We ran rev-vdW-DF2 on α-diiron trioxide (remark: in its own antiferromagnetic order) and found that its total magnetic moment is 0.00 μB/formula unit. When Co$_{6}$Lu$_{3}$Ge$_{2}$ (Im$\bar{3}$m) is calculated with PBE (remark: another spin order may be lower), the total magnetic moment is 3.71 μB/formula unit. We ran r2SCAN on CoTi$_{4}$Ge (P4/mcc) and found that its total magnetic moment is 0.00 μB/formula unit. When HfCu (Pm$\bar{3}$m) is calculated with PBEsol (remark: doubtful), the total magnetic moment is 0.38 μB/formula unit.